Calculated properties

Crystal & Space group & Method & Result \\
\hline
Al2CuNi & P3m1 & DFT-PBEsol & unit cell volume 52.41 Å³; number of atoms in the cell 4 \\
MgZnO2 & P3m1 & SevenNet-0 (machine-learned potential) & unit cell volume 49.24 Å³; number of atoms in the cell 4 \\
Zn5Hg3S6Se2 & P3m1 & Stillinger-Weber (force field) & unit cell volume 357.4 Å³; number of formula units Z 1 \\
ReTaS2Se2 & P3m1 & optB88-vdW & unit cell volume (6 atoms) 122.9 Å³ \\
LaRuSi & P4/nmm & SevenNet-0 (machine-learned potential) & unit cell volume (6 atoms) 128.6 Å³ \\
LiMg3La2Pd4 & C222 & PET-MAD-S 1.6 (machine-learned potential) & unit cell volume (20 atoms) 418.7 Å³; volume per atom 20.93 Å³ \\
SnPb3S4 & C2/m & DFT-r2SCAN & unit cell volume (Z = 2) 418.3 Å³ \\
TaInSr2O6 & P4/mmm & MACE-MPA-0 (machine-learned potential) & unit cell volume 142.1 Å³; number of formula units Z 1 \\
Ga2Ni6Y3 & Im-3m & DFT-r2SCAN & unit cell volume (44 atoms) 693.4 Å³; volume per atom 15.76 Å³ \\
HfO2 & P2_12_12 & DFT-r2SCAN & unit cell volume (12 atoms) 130.3 Å³ \\
Li3Br3Cl2O4 & C2 & r2SCAN+rVV10 & unit cell volume 482.4 Å³; number of formula units Z 2 \\
CrCuNi2 & F222 & MACE-MPA-0 (machine-learned potential) & unit cell volume 186.6 Å³; number of formula units Z 4 \\
Cs2MgSn2Sb4 & Ibam & DFT-PBE & unit cell volume 1510 Å³; number of atoms in the cell 36 \\
Cs3GaU3S8 & R-3m & r2SCAN+rVV10 & unit cell volume (hexagonal axes) 1394 Å³; number of atoms in the cell 45 \\
GaIr2Fe5 & P4/mmm & DFT-r2SCAN & unit cell volume (Z = 1) 104.8 Å³; volume per atom 13.10 Å³ \\
CuAg2La4Mg & C2/m & DFT-PBEsol & unit cell volume (Z = 2) 419.8 Å³ \\
NaCuMnS2 & P2/m & DFT-r2SCAN & unit cell volume (Z = 2) 188.7 Å³ \\
In4YLi3 & R32 & r2SCAN+rVV10 & unit cell volume (hexagonal axes, 24 atoms) 529.0 Å³ \\
GaPdZnO4 & C2/m & DFT-r2SCAN & unit cell volume 307.4 Å³; number of atoms in the cell 28 \\
Ti4H5 & P-42m & DFT-r2SCAN & unit cell volume (Z = 1) 80.91 Å³ \\
RhZn2Al6 & P-62m & DFT (LDA) & unit cell volume (Z = 1) 134.8 Å³; volume per atom 14.98 Å³ \\
Ag5Co2Ru3 & R-3m & MACE-MPA-0 (machine-learned potential) & unit cell volume (hexagonal axes) 472.3 Å³; number of atoms in the cell 30; volume per atom 15.74 Å³ \\
ordered KHf0.25Ti0.75S2 & R-3m & DFT-r2SCAN & unit cell volume (hexagonal axes, 48 atoms) 1007 Å³; volume per atom 20.98 Å³ \\
Ni7Si16As & Fm-3m & DFT-r2SCAN & unit cell volume 1317 Å³; number of formula units Z 4 \\